According to DFT (PBEsol), In4As3P (P-43m) has a volume of the conventional unit cell of 223.8 Å³ and a number of atoms in the cell of 8.
According to MACE-MPA-0 (machine-learned potential), monoclinic distrontium diphosphate (Sr$_2$P$_2$O$_7$) (C2/m) has a unit cell volume (Z = 2) of 334.0 Å³.
According to DFT (PBE), orthorhombic InBPSb (Pmm2) has a volume of the conventional unit cell of 89.59 Å³ and a number of atoms in the cell of 4.
According to DFT (r2SCAN), orthorhombic intermetallic V$_3$CrIr$_4$ (Cmmm) has a volume of the conventional unit cell (Z = 2) of 218.9 Å³.
According to DFT (r2SCAN), hexagonal molybdenum ruthenium boride MoRu$_2$B$_5$ (P-6m2) has a cell volume of 75.12 Å³ and a number of atoms in the cell of 8.
At the DFT (r2SCAN) level, monoclinic Mg$_3$SeS$_2$ (Cc) shows a cell volume V of 571.9 Å³, a number of atoms in the cell of 24 and a volume per atom of 23.83 Å³.
According to PET-MAD-S 1.6 (machine-learned potential), rhombohedral C$_3$GeSi$_6$ (R3m) has a unit cell volume (hexagonal axes) of 418.0 Å³ and a number of atoms in the cell of 30.
According to DFT (r2SCAN), trigonal cesium copper oxide CsCu$_3$O$_2$ (P-3m1) has a volume of the conventional unit cell (Z = 1) of 126.2 Å³.
At the DFT-LDA level, 12H-cadmium diiodide (P-3m1) shows a unit cell volume of 599.1 Å³ and a number of formula units Z of 6.
According to r2SCAN+rVV10, monoclinic intermetallic Ta$_4$Ni$_5$Ir$_3$ (C2/m) has a volume of the conventional unit cell of 328.9 Å³, a number of atoms in the cell of 24 and a volume per atom of 13.71 Å³.
At the PET-OMat-S (machine-learned potential) level, BaVNiSb2 (I-4m2) shows a volume of the conventional unit cell (Z = 2) of 253.2 Å³.
At the DFT (r2SCAN) level, rhombohedral SnGeSe$_2$ (R3m) shows a volume of the unit cell (hexagonal axes) of 311.2 Å³, a number of formula units Z of 3 and a volume per atom of 25.93 Å³.
According to DFT (PBE), orthorhombic calcium technetium oxide CaTcO$_3$ (Pnma) has a cell volume V (Z = 4) of 235.4 Å³.
At the DFT (r2SCAN) level, monoclinic LuSbS$_4$ (C2/c) shows a cell volume of 537.7 Å³, a number of formula units Z of 4 and a volume per atom of 22.40 Å³.
At the DFT-LDA level, ZnV2O6 (Amm2) shows a volume of the unit cell of 258.3 Å³ and a number of formula units Z of 2.
According to r2SCAN+U, tetragonal sodium cerium double molybdate (NaCeMo$_2$O$_8$) (I-4) has a volume of the conventional unit cell (24 atoms) of 326.4 Å³.
At the rev-vdW-DF2 level, monoclinic Mo$_3$TaS$_5$Te$_3$ (Pm) shows a unit cell volume of 251.5 Å³ and a number of formula units Z of 1.
At the DFT (r2SCAN) level, monoclinic rubidium beryllium fluoride RbBe$_2$F$_5$ (C2) shows a cell volume (Z = 2) of 224.7 Å³.
At the PET-OMat-S (machine-learned potential) level, cubic lithium gold antimonide Li$_2$AuSb (F-43m) shows a unit cell volume of 288.6 Å³ and a number of atoms in the cell of 16.
At the DFT (PBEsol) level, monoclinic Li$_3$POSe$_3$ (Cm) shows a conventional cell volume of 304.1 Å³ and a number of formula units Z of 2.
According to SevenNet-0 (machine-learned potential), tetragonal intermetallic VPd$_2$Cu (P4/mmm) has a unit cell volume (Z = 1) of 56.10 Å³ and a volume per atom of 14.03 Å³.
At the DFT (PBE) level, orthorhombic intermetallic SrPd$_3$Pt$_2$ (Cmmm) shows a unit-cell volume of 227.9 Å³ and a number of atoms in the cell of 12.
At the r2SCANh level, trigonal Ta$_2$NiEuBa$_2$O$_9$ (P-3m1) shows a cell volume V (15 atoms) of 198.2 Å³ and a volume per atom of 13.21 Å³.
At the DFT (r2SCAN) level, YCo2Ge2 (I4/mmm) shows a unit cell volume (Z = 2) of 155.2 Å³.
According to DFT (r2SCAN), Hg5SeTe4 (I-4m2) has a volume of the unit cell of 687.1 Å³, a number of formula units Z of 2 and a volume per atom of 34.35 Å³.
At the PET-OMAD-S (machine-learned potential) level, Sc3In3Al2N8 (P2/m) shows a conventional cell volume of 176.1 Å³ and a number of atoms in the cell of 16.
At the MACE-MPA-0 (machine-learned potential) level, monoclinic titanium bismuth selenide Ti$_2$Bi$_5$Se$_{12}$ (C2/m) shows a volume of the unit cell of 1077 Å³ and a number of atoms in the cell of 38.
According to DFT (r2SCAN), tetragonal intermetallic Ti$_3$WPt$_2$ (P4/mmm) has a unit cell volume (Z = 1) of 94.16 Å³.
At the DFT (r2SCAN) level, monoclinic lanthanum tin oxide La$_4$Sn$_2$O (P2$_1$/m) shows a cell volume V of 427.6 Å³ and a number of formula units Z of 2.
According to DFT (PBEsol), MgZn3SSe3 (P3m1) has a unit cell volume of 179.9 Å³ and a number of formula units Z of 1.
According to DFT (r2SCAN), monoclinic calcium vanadium sulfide CaV$_4$S$_8$ (Cm) has a cell volume (26 atoms) of 535.3 Å³.
According to DFT (PBEsol), Ca4Zn (I4/m) has a volume of the conventional unit cell (10 atoms) of 335.5 Å³.